DFT results

r²SCAN run on CaCu2Si (space group R-3m) finished: volume of the unit cell (hexagonal axes, 12 atoms) = 214.7 Å³
WC run on Pt4Zn3Al (space group I4/mmm) finished: volume of the unit cell (Z = 2) = 225.4 Å³
HSE run on SnGeN2 (space group I-42d) finished: volume of the unit cell = 228.8 Å³, number of formula units Z = 4
PBEsol+D3 run on K3CdH5 (space group I4/mcm) finished: volume of the unit cell = 630.9 Å³, number of atoms in the cell = 36